formula; symmetry; functional; V/N [Å³/atom]
LuAgF4; I4/mcm, no. 140; DFT-r2SCAN; 14